First-principles data

## RbAlSi (No. 187)
WC results
bulk modulus B: 33 GPa

## Pt3RhTe8 (C2/m)
r2SCAN+rVV10 results
bulk modulus B: 56 GPa

## SrCaCu₂Si₂ (No. 164)
DFT-r2SCAN results
bulk modulus B: 66 GPa

## Mg2HfTiN4 (P2/m)
N12 results
bulk modulus B: 207 GPa

## GdMgAg (P-62m)
DFT-r2SCAN results
bulk modulus B: 59 GPa

## Y₃Mg₃C (No. 227)
DFT-r2SCAN results
bulk modulus B: 61 GPa

## ScNi5P (P4/mmm)
DFT-r2SCAN results
bulk modulus B: 179 GPa

## LaNiAuSn₂ (No. 129)
DFT-r2SCAN results
bulk modulus B: 97 GPa

## Zr₃CoN (No. 63)
DFT-r2SCAN results
bulk modulus B: 159 GPa

## AgBrCl (No. 11)
HSE06+D3(BJ) results
bulk modulus B: 24 GPa

## hexagonal chromium monohydride
B3LYP results
bulk modulus B: 85 GPa
lab value: bulk modulus = 248 GPa (298 K, DAC XRD compression)

## ordered W₀.₅Mo₀.₅Al (No. 99)
DFT-r2SCAN results
bulk modulus B: 189 GPa

## Y3Mg3PdCuAu (P-6)
DFT-r2SCAN results
bulk modulus B: 72 GPa

## Ca₃MgS₄ (No. 123)
r2SCAN+rVV10 results
bulk modulus B: 66 GPa

## TiCoGa2 (Cmcm), on the lattice of ZrCoGa2
PET-OMat-S (machine-learned potential) results
bulk modulus B: 87 GPa

## Li₂CdSn (No. 216)
HISS results
bulk modulus B: 44 GPa

## Y₃TiO₆ (No. 146)
DFT-PBEsol results
bulk modulus B: 155 GPa

## Ta₃Zr₂CN₄ (No. 156)
SevenNet-l3i5 (machine-learned potential) results
bulk modulus B: 308 GPa

## Zr₃NiPt₂ZnAl₂ (No. 38)
DFT-r2SCAN results
bulk modulus B: 159 GPa

## LaPdAuSi₂ (No. 119)
DFT-r2SCAN results
bulk modulus B: 124 GPa

## Nb₃Pt₂ (No. 139)
DFT-PBEsol results
bulk modulus B: 239 GPa

## TlRhF₆ (No. 148)
DFT-HSE06 results
bulk modulus B: 30 GPa

## Mn5B6 (Cmmm)
DFT-r2SCAN results
bulk modulus B: 246 GPa

## GdRh (Pm-3m)
DFT-r2SCAN results
bulk modulus B: 109 GPa